DFT (r2SCAN) run on YCu2Se3 (space group C2/m) finished: 4d orbital population per Y atom (occupied states) = 1.9, 3d orbital population per Cu atom (occupied states) = 9.7, occupied Cu 3d band centre relative to E_F = -2.20 eV, 4p orbital population per Se atom (occupied states) = 4.7, occupied Se 4p band centre relative to E_F = -2.76 eV
r2SCAN+rVV10 run on Sn2NpS4 (space group Cmmm) finished: 6d orbital population per Np atom (occupied states) = 2.3, 5f orbital population per Np atom (occupied states) = 3.9, occupied Np 5f band centre relative to E_F = -1.69 eV, 5s orbital population per Sn atom (occupied states) = 1.9, occupied Sn 5s band centre relative to E_F = -5.74 eV, 5p orbital population per Sn atom (occupied states) = 1.6
DFT (r2SCAN) run on In4Pd5Sc (space group P4/mmm) finished: 3d orbital population per Sc atom (occupied states) = 1.7, occupied Sc 3d band centre relative to E_F = -2.52 eV, 4d orbital population per Pd atom (occupied states) = 9.4, occupied Pd 4d band centre relative to E_F = -3.37 eV, 5s orbital population per In atom (occupied states) = 1.0, occupied In 5s band centre relative to E_F = -6.61 eV
r2SCAN+rVV10 run on C15H9BrCl2O (space group P-1) finished: 2p orbital population per C atom (occupied states) = 2.7, C 2p-band center vs. VBM (occupied states) = -4.81 eV, 1s orbital population per H atom (occupied states) = 0.7, H 1s-band center vs. VBM (occupied states) = -5.76 eV, 2p orbital population per O atom (occupied states) = 4.6, O 2p-band center vs. VBM (occupied states) = -2.94 eV
DFT (r2SCAN) run on Mo2Ra3O6N2 (space group R-3m) finished: 4d orbital population per Mo atom (occupied states) = 3.7, Mo 4d-band center vs. VBM (occupied states) = -3.62 eV, 2p orbital population per O atom (occupied states) = 5.0, O 2p-band center vs. VBM (occupied states) = -2.64 eV, 2p orbital population per N atom (occupied states) = 4.0, N 2p-band center vs. VBM (occupied states) = -0.96 eV
r2SCAN+rVV10 run on Ba2InAsSe5 (space group Cmc21) finished: 5p orbital population per Ba atom (occupied states) = 6.0, Ba 5p-band center vs. VBM (occupied states) = -12.37 eV, 5s orbital population per In atom (occupied states) = 1.0, In 5s-band center vs. VBM (occupied states) = -5.90 eV, 5p orbital population per In atom (occupied states) = 1.6, 4s orbital population per As atom (occupied states) = 1.9
DFT (r2SCAN) run on GaY3Si3 (space group Imm2) finished: 4d orbital population per Y atom (occupied states) = 2.2, occupied Y 4d band centre relative to E_F = -2.14 eV, 4s orbital population per Ga atom (occupied states) = 1.0, occupied Ga 4s band centre relative to E_F = -7.72 eV, 4p orbital population per Ga atom (occupied states) = 2.3, occupied Ga 4p band centre relative to E_F = -3.64 eV
DFT (r2SCAN) run on UCr2Rb2O10 (space group P-1) finished: 5f orbital population per U atom (occupied states) = 2.6, U 5f-band center vs. VBM (occupied states) = -1.61 eV, 2p orbital population per O atom (occupied states) = 4.6, O 2p-band center vs. VBM (occupied states) = -2.01 eV
DFT (r2SCAN) run on AlGaPt2La (space group I-4m2) finished: 5d orbital population per La atom (occupied states) = 2.0, occupied La 5d band centre relative to E_F = -2.74 eV, 4f orbital population per La atom (occupied states) = 0.2, occupied La 4f band centre relative to E_F = -2.03 eV, 5d orbital population per Pt atom (occupied states) = 9.0, occupied Pt 5d band centre relative to E_F = -3.74 eV
DFT (r2SCAN) run on Cu12Y (space group I4/mmm) finished: 4d orbital population per Y atom (occupied states) = 2.3, occupied Y 4d band centre relative to E_F = -2.99 eV, 3d orbital population per Cu atom (occupied states) = 9.8, occupied Cu 3d band centre relative to E_F = -3.11 eV
r2SCAN+U run on V2GaO6 (space group Cm) finished: 2p orbital population per O atom (occupied states) = 4.8, O 2p-band center vs. VBM (occupied states) = -4.43 eV
DFT (r2SCAN) run on In2AuAg5 (space group Pbam) finished: 4d orbital population per Ag atom (occupied states) = 9.8, occupied Ag 4d band centre relative to E_F = -5.11 eV, 5d orbital population per Au atom (occupied states) = 9.7, occupied Au 5d band centre relative to E_F = -4.82 eV, 5s orbital population per In atom (occupied states) = 1.4, occupied In 5s band centre relative to E_F = -6.03 eV
DFT (r2SCAN) run on AgCu10Ca (space group Pmmm) finished: 3d orbital population per Cu atom (occupied states) = 9.8, occupied Cu 3d band centre relative to E_F = -2.98 eV, 4d orbital population per Ag atom (occupied states) = 9.9, occupied Ag 4d band centre relative to E_F = -4.55 eV
DFT (r2SCAN) run on AlTa4S8 (space group P63/mmc) finished: 3p orbital population per Al atom (occupied states) = 1.7, 5d orbital population per Ta atom (occupied states) = 4.0, 3p orbital population per S atom (occupied states) = 4.5, occupied S 3p band centre relative to E_F = -4.11 eV
DFT (r2SCAN) run on HfZr2As2 (space group P4/mbm) finished: 5d orbital population per Hf atom (occupied states) = 3.1, occupied Hf 5d band centre relative to E_F = -2.32 eV, 4d orbital population per Zr atom (occupied states) = 3.2, occupied Zr 4d band centre relative to E_F = -2.72 eV, 4s orbital population per As atom (occupied states) = 1.5, occupied As 4s band centre relative to E_F = -12.31 eV
r2SCAN+rVV10 run on BaBiS2F (space group P4/nmm) finished: 3p orbital population per S atom (occupied states) = 4.9, S 3p-band center vs. VBM (occupied states) = -1.56 eV, 2p orbital population per F atom (occupied states) = 5.8, F 2p-band center vs. VBM (occupied states) = -3.67 eV
DFT (r2SCAN) run on Al2CoFe (space group I4/mmm) finished: 3d orbital population per Fe atom (occupied states) = 7.0, occupied Fe 3d band centre relative to E_F = -2.37 eV, 3d orbital population per Co atom (occupied states) = 8.0, occupied Co 3d band centre relative to E_F = -1.99 eV, 3p orbital population per Al atom (occupied states) = 2.4, occupied Al 3p band centre relative to E_F = -4.30 eV
DFT (r2SCAN) run on InTi4MgC2 (space group P-6m2) finished: 2p orbital population per C atom (occupied states) = 3.4, occupied C 2p band centre relative to E_F = -3.47 eV
r2SCAN+rVV10 run on C5H9NO6P2S (space group P-1) finished: 2p orbital population per O atom (occupied states) = 5.0, O 2p-band center vs. VBM (occupied states) = -2.96 eV, 2p orbital population per N atom (occupied states) = 3.5, N 2p-band center vs. VBM (occupied states) = -6.18 eV, 3p orbital population per S atom (occupied states) = 3.6, S 3p-band center vs. VBM (occupied states) = -3.26 eV
DFT (r2SCAN) run on Bi2MoTi5 (space group I4/mmm) finished: 6p orbital population per Bi atom (occupied states) = 3.7, occupied Bi 6p band centre relative to E_F = -3.86 eV
DFT (r2SCAN) run on PdPrSi (space group P2_1/c) finished: 5d orbital population per Pr atom (occupied states) = 2.1, occupied Pr 5d band centre relative to E_F = -2.42 eV, 4d orbital population per Pd atom (occupied states) = 9.2, occupied Pd 4d band centre relative to E_F = -3.62 eV, 3p orbital population per Si atom (occupied states) = 3.0, occupied Si 3p band centre relative to E_F = -2.70 eV
DFT (r2SCAN) run on FeBON (space group Pmc2_1) finished: 3d orbital population per Fe atom (occupied states) = 6.3, 2p orbital population per B atom (occupied states) = 1.2, 2p orbital population per O atom (occupied states) = 4.9
r2SCAN+rVV10 run on C19H31ClN2O (space group P1) finished: 2p orbital population per C atom (occupied states) = 2.9, C 2p-band center vs. VBM (occupied states) = -4.34 eV, 1s orbital population per H atom (occupied states) = 0.7, H 1s-band center vs. VBM (occupied states) = -4.77 eV, 2p orbital population per O atom (occupied states) = 4.7, O 2p-band center vs. VBM (occupied states) = -2.32 eV
DFT (r2SCAN) run on Sc4NSe3 (space group Cmmm) finished: 3d orbital population per Sc atom (occupied states) = 1.7, occupied Sc 3d band centre relative to E_F = -3.08 eV, 2p orbital population per N atom (occupied states) = 4.3, occupied N 2p band centre relative to E_F = -4.37 eV, 4p orbital population per Se atom (occupied states) = 4.7, occupied Se 4p band centre relative to E_F = -4.79 eV
DFT (r2SCAN) run on Zr4Co2In3Ga2 (space group P2/m) finished: 5p orbital population per In atom (occupied states) = 2.2, occupied In 5p band centre relative to E_F = -2.95 eV, 4s orbital population per Ga atom (occupied states) = 1.1, occupied Ga 4s band centre relative to E_F = -6.61 eV, 4p orbital population per Ga atom (occupied states) = 2.2, occupied Ga 4p band centre relative to E_F = -2.69 eV
DFT (r2SCAN) run on Pd2Ti (space group I4/mmm) finished: 3d orbital population per Ti atom (occupied states) = 2.7, occupied Ti 3d band centre relative to E_F = -2.19 eV, 4d orbital population per Pd atom (occupied states) = 9.3, occupied Pd 4d band centre relative to E_F = -3.25 eV
DFT (r2SCAN) run on Au8Cu4Sr (space group I4/mmm) finished: 3d orbital population per Cu atom (occupied states) = 9.8, occupied Cu 3d band centre relative to E_F = -2.56 eV, 5d orbital population per Au atom (occupied states) = 9.8, occupied Au 5d band centre relative to E_F = -4.48 eV
r2SCAN+rVV10 run on ZrGa2F6 (space group C2/m) finished: 4s orbital population per Ga atom (occupied states) = 1.6, Ga 4s-band center vs. VBM (occupied states) = -2.98 eV, 4p orbital population per Ga atom (occupied states) = 0.7, Ga 4p-band center vs. VBM (occupied states) = -4.18 eV, 4d orbital population per Zr atom (occupied states) = 1.5, Zr 4d-band center vs. VBM (occupied states) = -6.80 eV
r2SCAN+rVV10 run on C9H9F3N2O3S (space group P2_1) finished: 2p orbital population per N atom (occupied states) = 3.4, N 2p-band center vs. VBM (occupied states) = -5.83 eV, 3p orbital population per S atom (occupied states) = 4.0, S 3p-band center vs. VBM (occupied states) = -2.05 eV, 2p orbital population per F atom (occupied states) = 5.3, F 2p-band center vs. VBM (occupied states) = -5.82 eV
DFT (r2SCAN) run on Sn3Zn4CdSr2 (space group P-4m2) finished: 4d orbital population per Cd atom (occupied states) = 10, occupied Cd 4d band centre relative to E_F = -9.30 eV, 3d orbital population per Zn atom (occupied states) = 10, occupied Zn 3d band centre relative to E_F = -7.67 eV, 5s orbital population per Sn atom (occupied states) = 1.7, occupied Sn 5s band centre relative to E_F = -7.69 eV
r2SCAN+rVV10 run on Pb2Li3Br7 (space group Cmc2_1) finished: 6s orbital population per Pb atom (occupied states) = 2.0, Pb 6s-band center vs. VBM (occupied states) = -6.37 eV, 6p orbital population per Pb atom (occupied states) = 1.4, 4p orbital population per Br atom (occupied states) = 5.5, Br 4p-band center vs. VBM (occupied states) = -1.62 eV
r2SCAN+rVV10 run on Pd2Ba6I3Cl (space group C2/m) finished: 5p orbital population per Ba atom (occupied states) = 6.0, occupied Ba 5p band centre relative to E_F = -14.68 eV, 4d orbital population per Pd atom (occupied states) = 9.7, occupied Pd 4d band centre relative to E_F = -3.07 eV, 5p orbital population per I atom (occupied states) = 5.7, occupied I 5p band centre relative to E_F = -5.15 eV